{"compound": "Ca2LaNbO6", "space_group": "#7", "method": "DFT-HSE06", "theoretical minimum direct band gap [eV]": 5.29, "theoretical Eg^SOC [eV]": 5.09}
{"compound": "NbFeNiAl", "space_group": "F-43m", "method": "DFT-r2SCAN", "real part of the dielectric constant at a wavelength of 633 nm": 9.9, "Im(ε) at 633 nm": 25}
{"compound": "Ni12ZnSi3", "space_group": "#123", "method": "DFT-r2SCAN", "Vzz(Zn) [×10²¹ V/m²]": 0.50, "EFG asymmetry (Zn)": 0.00, "size of the Zn NMR quadrupolar coupling CQ [MHz]": 1.47, "Zn NQR frequency ν_NQR (highest line) [MHz]": 0.440}
{"compound": "C6H9N3O5S", "space_group": "#9", "method": "r²SCAN+rVV10", "heat of formation [eV atom⁻¹]": -0.34}